composition	unit-cell volume (measured)
MgRh2O4 (spinel, Fd-3m, Z = 8)	616.3 Å³, or 11.01 Å³ per atom
Pb5(PO4)3Cl (pyromorphite, P63/m, Z = 2)	634.8 Å³, or 15.11 Å³ per atom